Calculations on Pd8Zn2Bi (space group C2/m) with PET-OMat-S (machine-learned potential) yield a softest optical mode frequency at q = 0 (negative if unstable) of 63.34 cm^-1.
Calculations on Ba2Pd2Ag (space group C2/c, no. 15) with MACE-MPA-0 (machine-learned potential) yield a softest optical mode frequency at q = 0 (negative if unstable) of 49.36 cm^-1.
Calculations on Ca4N2ClI (space group P-6m2) (-1% uniaxial strain along [11-20]) with HSE06 yield a softest optical mode frequency at q = 0 (negative if unstable) of 59.90 cm^-1.
With r²SCAN, we obtain for Ti3Mg2 (space group R-3m, no. 166) (-1.6% (0001) biaxial strain) a softest optical mode frequency at q = 0 (negative if unstable) of 169.6 cm^-1.
Calculations on Pd4Se (space group P-421c, no. 114) with PBEsol yield a softest optical mode frequency at q = 0 (negative if unstable) of 67.23 cm^-1.
With r²SCAN, we obtain for Y2InSbO7 (space group Ama2) a softest optical mode frequency at q = 0 (negative if unstable) of 92.61 cm^-1, a direction-averaged optical dielectric constant of 4.026 and a directionally averaged long-wavelength refractive index of 2.006.
With MEAM (force field), we obtain for Ti3Pt4 (space group I4/mmm) (-1.6% uniaxial strain along [100]) a softest optical mode frequency at q = 0 (negative if unstable) of 83.13 cm^-1.
Calculations on SrRh2As2 (space group I4/mmm) with CHGNet 0.3.0 (machine-learned potential) yield a softest optical mode frequency at q = 0 (negative if unstable) of 62.97 cm^-1.
Calculations on Al7P2As3Sb2 (space group R3m, no. 160) with PBEsol yield a softest optical mode frequency at q = 0 (negative if unstable) of 35.41 cm^-1.
With r²SCAN, we obtain for CdZn7Se2Te6 (space group Pmm2) (+1.6% biaxial strain in the (010) plane, other dimensions held) a softest optical mode frequency at q = 0 (negative if unstable) of 34.13 cm^-1, a direction-averaged optical dielectric constant of 7.617 and a directionally averaged long-wavelength refractive index of 2.760.
With SevenNet-l3i5 (machine-learned potential), we obtain for LuNbO4 (space group P4/nbm, no. 125) a softest optical mode frequency at q = 0 (negative if unstable) of 80.60 cm^-1.
Calculations on BaSe2 (space group I4/mmm, no. 139) with PBEsol yield a softest optical mode frequency at q = 0 (negative if unstable) of 49.37 cm^-1.